Computed values

Fe₃V(PO₄)₆ [R3, No. 146] was studied in r2SCAN+U, where its ΔHf equals -2.02 eV/atom.
Within HSE06, Rb₄CuCdSnSb [Pmma, No. 51] is found to have a calculated bandgap of 0.74 eV.